Task: estimate the r2SCAN+rVV10 result for cubic Cu3KGe4Si3S12 in P-43n, cubic.
Answer: unit cell volume 958.2 Å³ and number of atoms in the cell 46

Task: estimate the DFT (r2SCAN) result for tetragonal AgSe in I4/m, tetragonal (remark: doubtful).
Answer: volume of the conventional unit cell 397.6 Å³ and number of atoms in the cell 16

Task: estimate the DFT (r2SCAN) result for NaLiMg2Sb2O8 in I-4.
Answer: unit-cell volume 1328 Å³ and number of formula units Z 8

Q: What does PBE+D3(BJ) give for trigonal MoTaSe4 in P-3m1, trigonal?
A: The cell volume V is 246.8 Å³ and the number of formula units Z is 2.

Q: What does DFT (r2SCAN) give for Fe8Ga in I4/mmm?
A: The cell volume (18 atoms) is 215.1 Å³.

Task: estimate the DFT (PBE) result for Nb5MoRhGa in Pmm2.
Answer: volume of the conventional unit cell 135.5 Å³ and number of formula units Z 1

Task: estimate the r2SCAN+rVV10 result for tetragonal HgK2SiTe4 in I-42m, tetragonal.
Answer: cell volume (16 atoms) 520.2 Å³

Task: estimate the DFT (r2SCAN) result for tetragonal Ta2CrCN2 in I4/mmm, tetragonal (remark: doubtful).
Answer: unit cell volume 126.7 Å³ and number of atoms in the cell 12